Simulation summary

Y₂Pd₂Pt₄Si (yttrium palladium platinum silicide) (space group I4/mmm) was studied in r2SCAN, where its reflectance (450 nm) equals 55 %, its reflectance (550 nm) equals 57 %, its reflectance (633 nm) equals 57 % and its reflectance (650 nm) equals 57 %.